First-principles data

Task: estimate the r2SCAN meta-GGA result for Al5 Fe6 (C2/m).
Answer: μ_0M 1.15 T and spin polarization at the Fermi level -31 %

Task: estimate the r2SCAN meta-GGA result for Co2 Sc1 Ti1 (P4/mmm).
Answer: μ_0M 0.22 T and spin polarization at the Fermi level 64 %

Task: estimate the r2SCAN meta-GGA result for Co1 Cr1 Ir6 (P-6m2).
Answer: μ_0M 0.26 T and spin polarization at the Fermi level -22 %

Q: What does r2SCAN meta-GGA give for Ag7PdF12 (R-3)?
A: The μ_0M is 0.038 T and the spin polarization at the Fermi level is -62 %.

Q: What does r2SCAN meta-GGA give for Mn4 Ni15 Sb1 (P4/mmm)?
A: The μ_0M is 1.17 T and the spin polarization at the Fermi level is -24 %.

Task: estimate the r2SCAN meta-GGA result for Ni1 Pd5 (Cmmm).
Answer: μ_0M 0.40 T

Task: estimate the r2SCAN+U result for Cu1 Mg1 Mn4 O8 (P1).
Answer: μ_0M 0.54 T

Task: estimate the r2SCAN+U result for K2 O7 Pu2 (P21/m).
Answer: μ_0M 0.26 T

Task: estimate the r2SCAN meta-GGA result for Hf2NiAl3 (P63/mmc).
Answer: μ_0M 0.16 T and spin polarization at the Fermi level -24 %

Task: estimate the r2SCAN meta-GGA result for Fe3ZnSb8 (P2/m).
Answer: μ_0M 0.031 T and spin polarization at the Fermi level 0.0 %

Task: estimate the r2SCAN meta-GGA result for ScCo3Zn9 (C2/m).
Answer: μ_0M 0.27 T and spin polarization at the Fermi level -7 %

Task: estimate the r2SCAN meta-GGA result for FeNi3 (R-3m).
Answer: μ_0M 1.32 T and spin polarization at the Fermi level -67 %
Experiment gives FeNi3 (Cu3Au type, Pm-3m) a saturation magnetisation of 1.257 T (ordered, approximate).

Q: What does r2SCAN meta-GGA give for F6 Mg1 Pa1 (I4/m)?
A: The μ_0M is 0.082 T.

Task: estimate the r2SCAN meta-GGA result for Mo1 Na1 Np1 O6 (P-31c).
Answer: μ_0M 0.19 T and spin polarization at the Fermi level 100 %

Task: estimate the r2SCAN meta-GGA result for CrNi2Rh3 (Cmmm).
Answer: μ_0M 0.087 T and spin polarization at the Fermi level -60 %

Task: estimate the r2SCAN meta-GGA result for Al1 Co4 Mn3 (I4/mmm).
Answer: μ_0M 1.54 T and spin polarization at the Fermi level 89 %